DFT results

1. AuInMg$_{2}$S$_{4}$ (No. 121), +3% (001) biaxial strain: HSE06 hybrid DFT perpendicular strain ε$_{⊥}$ along the (001) normal -4.490 %